First-principles data

FePd6Ni2 (space group Fmmm) (+1.2% biaxial strain in the (001) plane) was studied in PBEsol+DMFT, where its maximum long-time d-shell magnetic moment in the paramagnetic phase equals 2.998 μ_B and its max. instantaneous d moment equals 3.113 μ_B.
Within r²SCAN+rVV10, TlCuZrTe2S (space group Cmcm) is found to have a Vzz(Tl) of -10.5 ×10²¹ V/m², an EFG asymmetry parameter η at the Tl site of 0.29, a Vzz(Cu) of 3.02 ×10²¹ V/m², an EFG asymmetry parameter η at the Cu site of 0.81, a magnitude of e²qQ/h at the Cu site of 16.1 MHz and a position of the highest-frequency peak in the copper NQR spectrum of 8.86 MHz.
Ca2Sn3O8 (space group C2/m) (T = 300 K) was studied in DFT (r2SCAN), where its wavenumber below which modes carry 50% of the heat in a polycrystal with 100 nm grains equals 84 cm⁻¹ and its wavenumber below which modes carry 90% of the heat in a polycrystal with 100 nm grains equals 211 cm⁻¹.
ZrSc5Ru8In2 (space group P2/m) was studied in hybrid DFT (HSE06), where its mean atomic volume equals 16.3 Å^3/atom.
Within DFT (r2SCAN), B20 CoGe (space group P213) is found to have a vibrational free energy at 50 K of 36 meV per atom, a vibrational free energy at 100 K of 34 meV per atom, a vibrational free energy at 200 K of 19 meV per atom, a vibrational free energy at 298 K of -7 meV per atom, a vibrational free energy at 600 K of -126 meV per atom and a vibrational free energy at 1000 K of -344 meV per atom.
TiNb2Mo (space group F-43m) was studied in DFT (r2SCAN), where its shear modulus equals 28 GPa and its E-modulus equals 81 GPa.
Ta3Nb7 (space group C2/m) was studied in PET-MAD-S 1.6 (machine-learned potential), where its mean atomic volume equals 18.2 Å^3/atom.
Within DFT (r2SCAN), NaLiIrF6 (space group P-31c) is found to have a hole effective mass mh* in the (001) plane of 23 mₑ.
Ga8O5(BO4)(BO3)3 (space group Cm) was studied in r²SCAN shifted to the HSE06 gap, where its n(589 nm) at 12° from c equals 1.68, its refractive index at 589 nm in a direction 32° from the a axis equals 1.69 and its refractive index along the b axis at 589 nm equals 1.73.
Within r²SCAN+SOC, Ag9GaS6 (space group P1) (remark: The undoped crystal's own electrons and holes change the coefficient by 10 μV/K or more up to 10¹⁹ per cm³ at 600 K and up to 10²⁰ at 900 K, and the second set's often at heavier doping and lower temperature too. Those values, of which some even have their sign reversed, hang on the gap, and on giving electrons and holes the same relaxation time. r2SCAN usually makes a gap too narrow. HSE06 gives these bands a gap of 0.89 eV) is found to have an intrinsic S at room temperature of -493 μV K⁻¹, an intrinsic S at 600 K of -258 μV K⁻¹ and an intrinsic S at 900 K of -188 μV K⁻¹.
WSe2(0001) grown on SrHBr(001) was studied in r²SCAN+rVV10, where its work of separation equals 0.230 J/m^2, its shortest distance across the interface equals 3.62 Å and its interface dipole (ID) equals -0.0226 eV.
Within r²SCAN+U, Sr2CoReO6 (space group P2_1/c) is found to have a valence band effective density of states Nv at room temperature of 1.6e+20 per cm³, a separation of the two highest valence bands in the VBM spin channel of 0.00 eV and an energy separation between the spin-up and spin-down valence-band maxima of 1.73 eV.
vuagnatite (CaAlSiO4(OH)) was studied in DFT (r2SCAN), where its Frohlich constant for electrons equals 1.86, its electron polaron binding energy equals 168 meV, its electron-polaron mass m_pol equals 0.62 mₑ, its Fröhlich α (holes) equals 5.98 and its ⟨ħω_LO⟩ equals 88 meV.
C22H16F6O2S2 (space group P-1) was studied in r²SCAN+rVV10, where its convex hull distance ΔE_hull equals 257 meV per atom, its crystal binding energy relative to isolated atoms equals 5.02 eV/atom and its density equals 1.65 g/cm^3.
Within DFT (r2SCAN), Ag3Au3Al2 (space group P-62m) is found to have a resistivity × MFP, worst axis of 18.3 ×10⁻¹⁶ Ω m².
Within r²SCAN+rVV10, NiV2S6 (space group C2/m) is found to have a compression modulus of 48 GPa.
Within r²SCAN+rVV10, Fr2YbInI6 (space group Fm-3m) is found to have a formation energy per atom of -1.39 eV/atom.
CaAuSi (space group Pnma) was studied in DFT (r2SCAN), where its per-atom electron population of the occupied Au(5d) states equals 9.6, its DOS-weighted average of E − EF over occupied Au 5d states equals -5.29 eV, its per-atom electron population of the occupied Si(3p) states equals 3.6 and its DOS-weighted average of E − EF over occupied Si 3p states equals -2.80 eV.
CrB2O4 (space group C2/c) was studied in r²SCAN+U shifted to the HSE06 gap, where its long-wavelength index of refraction equals 1.78, its electronic part of the relative permittivity (εel) equals 3.17, its refractive index n (λ = 589 nm) equals 1.80, its birefringence in the long-wavelength limit equals 0.056, its optical anisotropy Δn (589 nm) equals 0.064 and its Vd equals 51.
Within r²SCAN+rVV10 with HSE06 band edges, Ba on Rb's site in Rb2K2OI2 (space group I4/mmm) (remark: further charges may be stable) is found to have a donor level (+1/0) above Ev of 2.03 eV.
Ba2HgP2 (space group I4/mmm) was studied in PBEsol+D3, where its lowest zone-center optical phonon frequency (negative if imaginary) equals 34.00 cm⁻¹.
The XPS S 2p signal of Sb2AsS2 (space group C2/m) (reference: 2H-TaS2, in space group 194) was studied in DFT (r2SCAN), where its VBM-referenced binding energy (BE) equals 161.40 eV, its BE shift equals 0.59 eV, its ΔBE (initial-state contribution) equals 0.63 eV and its screening contribution to ΔEB equals -0.04 eV.
Within DFT (r2SCAN), Ti5Os4Be (space group P4/mmm) is found to have a N_3d(EF) of Ti in states/(eV·Ti atom) of 0.16 and a N_5d(EF) of Os in states/(eV·Os atom) of 0.053.
C15H12N6O3Zn (space group P-1) was studied in hybrid DFT (HSE06), where its calculated energy band gap equals 3.76 eV.